{"formula": "SnZn₂Pt₃", "sg": "P3̄m1", "xc": "r2SCAN", "density of electronic states g(E) within roughly 0.2 eV on either side of the Fermi level [states/eV per atom]": 0.384}
{"formula": "ZrSn₂S₃Te₃", "sg": "P3m1", "case": "ε_[112̄0] = +1.6%, uniaxial", "xc": "mTASK", "density of electronic states g(E) within roughly 0.2 eV on either side of the Fermi level [states/eV per atom]": 0.148}
{"formula": "AlAu₂(001) slab", "sg": "Pnma", "case": "17.7-Å-thick slab", "xc": "LDA", "density of electronic states g(E) within roughly 0.2 eV on either side of the Fermi level [states/eV per atom]": 0.298}
{"formula": "Cu3In2Bi", "sg": "Amm2", "xc": "LAK", "density of electronic states g(E) within roughly 0.2 eV on either side of the Fermi level [states/eV per atom]": 0.331}
{"formula": "AlNb₄", "sg": "Fmmm", "case": "ε_[001] = +1.5%, uniaxial", "xc": "LDA", "density of electronic states g(E) within roughly 0.2 eV on either side of the Fermi level [states/eV per atom]": 1.003}
{"formula": "AuSb", "sg": "R3̄m", "xc": "rev-vdW-DF2", "density of electronic states g(E) within roughly 0.2 eV on either side of the Fermi level [states/eV per atom]": 0.479, "mean Fermi speed [10⁵ m/s]": 9.252}
{"formula": "Al₅AgTi₄", "sg": "P4/mmm", "xc": "vdW-DF3-opt1", "density of electronic states g(E) within roughly 0.2 eV on either side of the Fermi level [states/eV per atom]": 0.745}
{"formula": "Co₃RuNb₂", "sg": "R3̄m", "xc": "rVV10", "density of electronic states g(E) within roughly 0.2 eV on either side of the Fermi level [states/eV per atom]": 1.513}
{"formula": "ZnHf₂", "sg": "I4/mmm", "xc": "PBEsol", "density of electronic states g(E) within roughly 0.2 eV on either side of the Fermi level [states/eV per atom]": 0.750, "mean Fermi speed [10⁵ m/s]": 3.901, "free-carrier plasma energy averaged over all directions [eV]": 4.329, "unscreened plasma energy in the basal plane [eV]": 4.709, "ħω_p,c [eV]": 3.447, "bulk resistivity × MFP, directional mean [10⁻¹⁶ Ω m²]": 12.12}
{"formula": "FeS", "sg": "P4/nmm", "case": "ε_[100] = +2%, uniaxial", "xc": "LDA", "density of electronic states g(E) within roughly 0.2 eV on either side of the Fermi level [states/eV per atom]": 0.530, "mean Fermi speed [10⁵ m/s]": 3.110, "strain energy per atom [meV atom⁻¹]": 1.597, "uniaxial tensile stress (negative in compression) [GPa]": 1.779}
{"formula": "ZnAuPd", "sg": "I4mm", "xc": "SOGGA11", "density of electronic states g(E) within roughly 0.2 eV on either side of the Fermi level [states/eV per atom]": 0.277, "mean Fermi speed [10⁵ m/s]": 9.409}
{"formula": "PtCaP", "sg": "P6̄m2", "xc": "HSE06", "density of electronic states g(E) within roughly 0.2 eV on either side of the Fermi level [states/eV per atom]": 0.323, "mean Fermi speed [10⁵ m/s]": 8.499}